Simulation summary

The (W_Hf–Mg_Hf) defect complex in ordered Hf₀.₅Zr₀.₅O₂ [Pc] (modeled as an ordered alloy) was studied in DFT-HSE06 (remark: the host may rearrange around Mg_Hf–W_Hf(+2)), where its total magnetic moment in charge state +2 equals 0 μ_B.
ScCrI₆ [P3̄1m] was studied in r2SCAN + SOC, where its orbital moment per Cr atom (M ∥ c) equals 0.067 μ_B.
Within r2SCAN+D4, HgV₂O₆ (mercury(II) metavanadate) [Cmce] is found to have a total magnetic moment per atom of 0.00 μB per atom.
Within DFT-r2SCAN, GdAu₂(SO₄)₄ [C2/m] is found to have an on-site magnetic moment m_Gd of 6.91 μ_B.
Within DFT-r2SCAN, Sc₂RhGa [Fm3̄m] is found to have a mean atoms-in-molecules (AIM) charge on Sc of 1.53 e, a mean atoms-in-molecules (AIM) charge on Rh of -1.92 e and a mean atoms-in-molecules (AIM) charge on Ga of -1.14 e.
Negative charge carriers (e⁻) in AgNbO₃ (silver niobate) [Cmcm] was studied in HSE06 + SOC, where its maximum power factor divided by relaxation time at room temperature with a Seebeck coefficient magnitude of at least 100 μV/K equals 21 ×10¹⁰ W/(m K² s).
Within DFT-r2SCAN, La₆MnZnN₂ [I4/mmm] (remark: doubtful) is found to have a volume per atom of 25.1 Å^3/atom.
A (011̄1) slab of low quartz (silica) was studied in DFT-r2SCAN, where its surface ionization potential equals 8.31 eV. Experimentally, SiO2 (amorphous) has a surface ionisation energy of 9.4 eV.
Within DFT-HSE06, C₁₂H₃₂S₂Si₄ [P1̄] is found to have a computed electronic band gap of 4.95 eV.
Within DFT-r2SCAN, Ga₂Al₄CrV₄SiO₂₄ [P1] is found to have a volumetric mass density of 3.60 g/cm3, a signed distance to the hull of all other phases (positive above) of 30 meV atom⁻¹ and a cohesive energy (E_coh) of 5.81 eV per atom.
La(H₂PO₂)₃ (lanthanum hypophosphite) [P1̄] was studied in DFT-HSE06, where its computed smallest direct band-gap energy E_g,dir equals 7.00 eV and its computed E_g^SOC equals 6.94 eV.
SrMn₄O₈ [C2/m] was studied in DFT-HSE06, where its modulus of elasticity (HSE06) equals 118 GPa, its HSE06 shear modulus G equals 47 GPa, its K_HSE06 equals 83 GPa and its acoustic impedance equals 24.26 MRayl.
Pd₅Ag₂Si₃ [Pm] was studied in DFT-r2SCAN, where its total magnetic moment per atom equals 0.00 μB per atom.
CsRb₂AlAs₂ [Ibam] was studied in r2SCAN+rVV10, where its electron density-of-states effective mass equals 0.21 m0, its effective density of states for electrons at room temperature equals 2.5e+18 cm⁻³, its energy offset of the second conduction band from the first equals 1.28 eV, its hole effective mass equals 0.88 m0, its m*_DOS,h equals 1.2 m0 and its VB effective density of states at room temperature equals 3.1e+19 cm⁻³.
Within DFT-r2SCAN, LaOsSi [P4/nmm] is found to have a ρλ figure of merit along the worst transport axis of 17.4 ×10⁻¹⁶ Ω m².
half-Heusler TiIrAs [F-43m] (+1% biaxial strain in the (001) plane, other dimensions held) was studied in PBE0, where its computed electronic band gap equals 2.04 eV.
Ca2PdGe3 [Fmmm] was studied in DFT-r2SCAN, where its real part of the dielectric function at 633 nm equals 9.8 and its ε″(633 nm) equals 14.
Within DFT-HSE06, LiAm₂O₃ [Immm] is found to have a computed band gap in one spin channel of 4.54 eV.
Ta₇Ru [Im3̄m] was studied in DFT-PBEsol (remark: without LO-TO splitting), where its highest Γ-point phonon frequency equals 184 cm⁻¹.
Within r2SCAN+rVV10, Cs₂K₂BeAs₂ [R3̄m] is found to have an electron density-of-states effective mass of 0.35 m0, an effective density of states for electrons at room temperature of 5.2e+18 cm⁻³, an energy offset of the second conduction band from the first of 1.19 eV, a hole effective mass of 2.8 m0, a m*_DOS,h of 5.6 m0 and a VB effective density of states at room temperature of 3.4e+20 cm⁻³.
Nb₆VCu [I4/mmm] was studied in DFT-r2SCAN, where its magnitude of the Cu quadrupole coupling constant equals 5.98 MHz and its highest Cu NQR frequency equals 2.99 MHz.
Within r2SCAN+rVV10, ordered RbYbSb₀.₅P₀.₅ [P4mm] is found to have an E_hull of 103 meV atom⁻¹, a cohesive energy (E_coh) of 3.01 eV per atom, a volumetric mass density of 5.23 g/cm3 and a ΔE_f with SOC of -0.907 eV per atom.
Within DFT-r2SCAN, Hf₃Co₂Zn₃ [P6̄2m] is found to have an unscreened intraband plasma energy of 3.36 eV, a lowest unscreened intraband plasma energy over electric-field directions of 3.02 eV, an energy of the lowest plasmon mode of 15.85 eV, a solar absorptance α_s (opaque) of 41 %, a VLT (10 nm film) of 22 % and a hyperbolic spectral bandwidth Δ(ħω) of 0.00 eV.
Within DFT-HSE06, RbSnP [P6₃mc] is found to have a computed smallest direct band-gap energy E_g,dir of 1.30 eV, a computed E_g^SOC of 1.29 eV and a computed lowest direct bandgap including spin-orbit interaction of 1.29 eV.
Rb6US6 [R-3] was studied in r2SCAN+rVV10, where its E_hull equals 0.0 meV atom⁻¹, its cohesive energy (E_coh) equals 3.73 eV per atom, its volumetric mass density equals 4.03 g/cm3 and its ΔE_f with SOC equals -1.476 eV per atom.
Sc₆SiP₂Te₃ [C2/m] was studied in DFT-r2SCAN, where its stiffness coefficient c46 equals -6.2 GPa.
Within DFT-HSE06, (NH₄)₂CuF₄·2H₂O [C2/c] is found to have a max abs(m) in Cu atomic spheres of 0.81 μ_B.
Ca2LaMg [P4mm] was studied in DFT-r2SCAN, where its lightness in the CIE L*a*b* color space equals 83, its CIELAB a* equals 2, its b* coordinate in CIELAB colour space equals 5 and its chroma in the CIE L*a*b* colour space equals 6.
ordered Ba₁.₅Sr₁.₅MoN₄ [P2₁2₁2₁] was studied in DFT-HSE06, where its computed smallest direct band-gap energy E_g,dir equals 3.13 eV and its computed E_g^SOC equals 3.12 eV.
K₂Mg(CO₃)₂ (potassium magnesium carbonate) [R3̄m] was studied in revTPSS, where its ΔH_f equals -1.89 eV per atom.
La₃AuN [Ima2] was studied in r2SCAN+rVV10, where its ρλ figure of merit along the worst transport axis equals 22.2 ×10⁻¹⁶ Ω m².
P4/mmm FePd(100) on F-43m BAs(110) was studied in r2SCAN+rVV10 (remark: this method failed a lab check: work of separation), where its separation work equals 2.15 J m-2.